DFT results

Compound & Space group & Case & Method & Remark & Result & measured \\
\hline
(310)-oriented Cd$_2$Sn$_2$SbP$_3$ surface & C2, #5 & - & r2SCAN+rVV10 & - & E$_{surf}$ 0.76 J m-2 & - \\
barium metaniobate & Pmma, #51 & - & HSE06 with spin-orbit coupling where it matters, over all directions & - & electron effective mass 0.65 m_0 & - \\
Ti$_2$Ru$_5$AlB$_2$ & P4/mbm, #127 & - & r²SCAN & - & formation energy -0.68 eV atom⁻¹ & - \\
CuZn$_2$Ga & Fm-3m, #225 & - & r²SCAN & - & total magnetic moment per atom 0.00 μ_B/atom & - \\
TiIrZn3 & P21/m & - & r²SCAN & - & real permittivity ε′ at 633 nm 0.92; imaginary part of the dielectric constant at a wavelength of 633 nm 26 & - \\
C$_{10}$H$_{23}$NOZn & P-1, #2 & - & r2SCAN+rVV10 & - & K$_0$ 10 GPa & - \\
WOCl4 & I4 & - & r2SCAN+rVV10 & - & V$_{zz}$(Cl) 11.9 ×10²¹ V/m²; Cl quadrupolar asymmetry parameter η$_Q$ 0.11; magnitude of the Cl quadrupole coupling constant 23.5 MHz; highest pure quadrupole resonance frequency of chlorine 11.8 MHz & - \\
Li$_6$Ir$_2$O$_7$ & P-1, #2 & - & r²SCAN & - & convex hull distance ΔE$_{hull}$ 51 meV/atom; cohesive energy 4.51 eV atom⁻¹; density 6.41 g/cm^3; E$_{form}$ (SOC) -1.616 eV atom⁻¹ & - \\
TiV5(PO4)6 & P1 & - & r2SCAN+U & - & elastic constant C$_{44}$ 58.5 GPa; elastic constant C$_{55}$ 53.4 GPa; elastic constant C$_{66}$ 57.7 GPa; elastic constant C$_{14}$ 4.8 GPa; elastic constant C$_{15}$ -6.1 GPa; elastic constant C$_{16}$ -3.4 GPa & - \\
Ca$_3$Ag$_7$Ga$_2$ & R-3m, #166 & - & r²SCAN & - & elastic constant C$_{11}$ 85.7 GPa; elastic constant C$_{12}$ 61.0 GPa; elastic constant C$_{13}$ 51.2 GPa; elastic constant C$_{33}$ 107 GPa; elastic constant C$_{44}$ 21.3 GPa; elastic constant C$_{14}$ 8.2 GPa & - \\
Sr3Al2P4 & C2/c & Co on Al's site, in the growth that favours it most & r2SCAN with HSE06 band edges & - & energy of formation for net charge -3 with the electron chemical potential at the VBM 6.21 eV & - \\
LaAgSn & Pnma & - & r²SCAN & - & V$_{zz}$(La) 2.25 ×10²¹ V/m²; La quadrupolar asymmetry parameter η$_Q$ 0.27; magnitude of the La quadrupole coupling constant 11.2 MHz; highest pure quadrupole resonance frequency of lanthanum 2.38 MHz; V$_{zz}$(Ag) 6.46 ×10²¹ V/m²; Ag quadrupolar asymmetry parameter η$_Q$ 0.02 & - \\
NbVMo2 & P4/mmm & - & rSCAN & - & volume per atom 15.5 Å³/atom & - \\
ordered Mg$_{0.5}$Cd$_{0.5}$Te & Cm, #8 & at 300 K & r2SCAN+rVV10 & - & phonon thermal conductivity in the a direction inside one 100 nm grain 1.7 W/(m K); b-axis lattice thermal conductivity of a single 100 nm grain 2.5 W/(m K); lattice thermal conductivity along the c axis within a single 100 nm grain 1.9 W/(m K) & - \\
Ho$_3$CuGeS$_7$ & P6$_3$, #173 & at 300 K & r²SCAN & - & median MFP of heat-carrying phonons 37 nm; median speed of heat-carrying phonons 2.3 km/s; median relaxation time τ of the heat carriers 14 ps & - \\
Pb2CuO2Cl2 & I4/mmm & - & r2SCAN+U+rVV10 & - & occupation n_6s per Pb atom 1.9; centroid of the occupied Pb 6s PDOS (E$_{VBM}$ = 0) -5.77 eV; occupation n_6p per Pb atom 1.0; centroid of the occupied Pb 6p PDOS (E$_{VBM}$ = 0) -3.05 eV; occupation n_3d per Cu atom 9.2; centroid of the occupied Cu 3d PDOS (E$_{VBM}$ = 0) -3.44 eV & - \\
SnP$_4$O$_{11}$ & Cmce, #64 & - & r²SCAN & - & V$_{zz}$(Sn) -10.9 ×10²¹ V/m²; Sn quadrupolar asymmetry parameter η$_Q$ 0.07 & - \\
Ba$_3$YFe$_2$O$_9$ & P-3m1, #164 & - & HSE06 & - & calculated energy gap for one spin direction 2.64 eV & - \\
HfZr3O & Pm-3m & - & LDA & - & ν$_H$ 0.291; longitudinal acoustic velocity (polycrystalline average) 5.252 km/s; transverse elastic wave velocity in the polycrystal 2.851 km/s; elastic Debye temperature θ$_D$ 365.1 K & - \\
zinc-blende beryllium monoxide & - & - & r²SCAN & - & centre of the most intense infrared absorption band 727 1/cm; highest infrared intensity among the vibrational modes 1674 km/mol; total integrated IR intensity 1674 km/mol; highest polar LO phonon frequency 1107 1/cm & BeO (wurtzite, P63mc): zone-centre LO phonon 1095 cm⁻¹ (single crystal, E1) \\
ZnIr2Se4 & Fd-3m & holes & r2SCAN with spin–orbit coupling & The undoped crystal's own electrons and holes change the coefficient by 10 μV/K or more up to 10¹⁸ per cm³ at 600 K and up to 10¹⁹ at 900 K, and the second set's often at heavier doping and lower temperature too. Those values, of which some even have their sign reversed, hang on the gap, and on giving electrons and holes the same relaxation time. r2SCAN usually makes a gap too narrow. HSE06 gives these bands a gap of 1.59 eV & Seebeck coefficient S at T = 300 K and doping concentration 1e+18 cm⁻³ 724 uV/K; Seebeck coefficient S at T = 300 K and doping concentration 1e+19 cm⁻³ 526 uV/K; Seebeck coefficient S at T = 300 K and doping concentration 1e+20 cm⁻³ 331 uV/K; Seebeck coefficient S at T = 300 K and doping concentration 1e+21 cm⁻³ 148 uV/K & - \\
SrNiSn3 & I4mm & - & r²SCAN & - & percentage lattice strain Δa/a at 1% volume dilatation 0.34; relative change in cell parameter c (%) for a relative volume change of 1% 0.33 & - \\
La$_3$SeS$_2$ & Immm, #71 & - & r2SCAN+rVV10 & - & width of the energy range where the principal components of Re ε differ in sign 0.00 eV; average interband dielectric loss factor ε″ over the 800–2500 nm band 4.8 & - \\
β-trisilicon tetranitride & - & aluminum replacing silicon adjacent to silicon on the nitrogen site & HSE06 & Al_Si–Si_N(+4) may not be converged & pairing energy for Fermi energy at the valence band edge (positive if bound) 3.56 eV & - \\
Y$_5$Zr$_4$ & I4/mmm, #139 & - & r²SCAN & - & volume dependence of the magnetic moment, ∂ln m/∂ln V 3.53; bulk modulus −V(∂P/∂V) 52.9 GPa & - \\
Bi$_3$In$_5$S$_{12}$ & C2/m, #12 & magnesium replacing indium, site 2c at 0 0 0.5, in the growth that favours it most & r2SCAN with HSE06 band edges & - & formation energy for E$_F$ in the middle of the band gap 0.14 eV & - \\
Ni$_3$Sn$_4$(001) (C2/m) on Cu$_2$O(110) (Pn-3m) & - & - & r2SCAN+rVV10 & - & shortest interfacial contact distance 2.04 Å & - \\
C$_{22}$H$_{40}$N$_4$ & P-1, #2 & - & r2SCAN+rVV10 & - & average C Bader charge 0.18 e; average H Bader charge 0.03 e; average N Bader charge -1.27 e & - \\
Na$_2$Rh & Fm-3m, #225 & - & SCAN & - & mean density of states in a window of roughly ±0.2 eV centred on E$_F$ 1.251 states/eV per atom; average band velocity magnitude at E$_F$ 1.295 10⁵ m/s; spin polarization ratio near the Fermi energy -91.53 %; maximum local spin moment 1.085 μB & - \\
Ti$_2$Ta$_5$V$_2$Ge$_3$C$_6$ & P6$_3$/mmc, #194 & - & r²SCAN & - & K$_0$ 221 GPa & - \\
Sr2NpO5(OH) & P1 & - & r2SCAN shifted to the HSE06 gap & - & n(0) 1.96; high-frequency dielectric constant ε$_∞$ 3.84; n at 589 nm 2.02; birefringence Δn at long wavelengths 0.138; birefringence at a wavelength of 589 nm 0.142; reciprocal dispersive power 18 & - \\
calcite-type vanadium(III) borate & - & - & optB88-vdW & - & formation energy -2.57 eV atom⁻¹ & - \\